keatite (SiO2) in P43212, Se substituting for Si (site 1 of 2), 1 in 12; DD-r2SCANH; calculated widest band gap in the vicinity of the Fermi level: 8.341 eV; calculated electronic gap between occupied and empty levels: 8.341 eV [observed: undoped SiO2 (phase not stated): band gap = 9.0 eV (300 K)]
monoclinic Al3InSc3N7 in Cm, neutral O(i), periodic cell with 42 atoms; LDA; calculated widest band gap in the vicinity of the Fermi level: 1.641 eV; calculated electronic gap between occupied and empty levels: 1.641 eV
SiAs, neutral V(Si) (site 3 of 3) in a sheet, periodic cell with 36 atoms; HSE06; calculated widest band gap in the vicinity of the Fermi level: 0.958 eV; calculated electronic gap between occupied and empty levels: 0.884 eV
Ca2YAgSe4 in P2/m, neutral Ca vacancy (site 2 of 2), 32-atom cell; HSE06; calculated widest band gap in the vicinity of the Fermi level: 0.857 eV; calculated electronic gap between occupied and empty levels: 0.097 eV
orthorhombic Al2NP in Pmc2_1, C(P), dopant: C, 12.5%; HSE06; calculated widest band gap in the vicinity of the Fermi level: 1.227 eV; calculated electronic gap between occupied and empty levels: 0.000 eV
orthorhombic ZnHg2Cd2S5 in F222; LMBJ; calculated widest band gap in the vicinity of the Fermi level: 1.822 eV; calculated electronic gap between occupied and empty levels: 1.822 eV
NaLiSn2Br6 in R3, Sb substituting for Sn (site 1 of 2), 1 in 6; HSE06; calculated widest band gap in the vicinity of the Fermi level: 1.954 eV; calculated electronic gap between occupied and empty levels: 0.457 eV; net spin magnetic moment per cell: 1 Bohr magnetons; maximum spin magnetic moment on a single atom: 0.536 Bohr magnetons
Ca2Ta2O7 in Fd-3m, Pt substituting for Ca, 1 in 8; r2SCAN; calculated widest band gap in the vicinity of the Fermi level: 0.844 eV; calculated electronic gap between occupied and empty levels: 0.513 eV